Crystal & Symmetry & Method & E_f [eV atom⁻¹] \\
\hline
La5FeAg2 & Pbam & DFT-r2SCAN & -0.1 \\